crystal & symmetry & functional & result \\
\hline
scandium palladium gallium germanide (Sc3PdGa3Ge2) & P-62m & r²SCAN & mean net atomic charge of Sc from Bader analysis 1.51 e; mean net atomic charge of Pd from Bader analysis -1.27 e; mean net atomic charge of Ga from Bader analysis -0.10 e; mean net atomic charge of Ge from Bader analysis -1.48 e \\
Mg2NiIrGe2 & Ibam & r²SCAN & mean net atomic charge of Mg from Bader analysis 1.60 e; mean net atomic charge of Ni from Bader analysis -0.35 e; mean net atomic charge of Ir from Bader analysis -1.32 e; mean net atomic charge of Ge from Bader analysis -0.76 e \\
YPt4Ga6 & P-6m2 & r²SCAN & mean net atomic charge of Y from Bader analysis 1.84 e; mean net atomic charge of Pt from Bader analysis -1.35 e; mean net atomic charge of Ga from Bader analysis 0.60 e \\
WS2 & P-6m2 & r²SCAN+rVV10 & mean net atomic charge of W from Bader analysis 1.45 e; mean net atomic charge of S from Bader analysis -0.73 e \\